First-principles data

tetragonal NiCu5Ga2 [P4/mmm]; r2SCAN; interband imaginary permittivity ε″ at 3 eV: 9.1; interband imaginary permittivity ε″ at 5 eV: 8.8
rhombohedral Ca3Ni6RuB2 [R-3m]; r2SCAN; interband imaginary permittivity ε″ at 0.5 eV: 65; interband imaginary permittivity ε″ at 0.75 eV: 63; interband imaginary permittivity ε″ at 1 eV: 38; interband imaginary permittivity ε″ at 1.25 eV: 29; interband imaginary permittivity ε″ at 1.5 eV: 24; interband imaginary permittivity ε″ at 2 eV: 15
antiperovskite Pr3AlC [Pm-3m]; r2SCAN; interband imaginary permittivity ε″ at 0.5 eV: 30; interband imaginary permittivity ε″ at 0.75 eV: 34; interband imaginary permittivity ε″ at 1 eV: 21; interband imaginary permittivity ε″ at 1.25 eV: 16; interband imaginary permittivity ε″ at 1.5 eV: 16; interband imaginary permittivity ε″ at 2 eV: 21
La4RuRh2 [C2/m]; r2SCAN; interband imaginary permittivity ε″ at 0.5 eV: 43; interband imaginary permittivity ε″ at 0.75 eV: 28; interband imaginary permittivity ε″ at 1 eV: 30; interband imaginary permittivity ε″ at 1.25 eV: 30; interband imaginary permittivity ε″ at 1.5 eV: 27; interband imaginary permittivity ε″ at 2 eV: 22
orthorhombic Hf2ZrNi2AuZn3 [Amm2]; r2SCAN; interband imaginary permittivity ε″ at 0.5 eV: 74; interband imaginary permittivity ε″ at 0.75 eV: 36; interband imaginary permittivity ε″ at 1 eV: 22; interband imaginary permittivity ε″ at 1.25 eV: 16; interband imaginary permittivity ε″ at 1.5 eV: 21; interband imaginary permittivity ε″ at 2 eV: 33
tetragonal Sr2LaPd2 [P4/mbm]; r2SCAN; interband imaginary permittivity ε″ at 3 eV: 11; interband imaginary permittivity ε″ at 5 eV: 4.4
Sc6Cu5Ag [Cmmm]; r2SCAN; interband imaginary permittivity ε″ at 3 eV: 8.3; interband imaginary permittivity ε″ at 5 eV: 8.1
Y3Mg3Cu2Ag [P-62m]; r2SCAN; interband imaginary permittivity ε″ at 3 eV: 8.6; interband imaginary permittivity ε″ at 5 eV: 6.0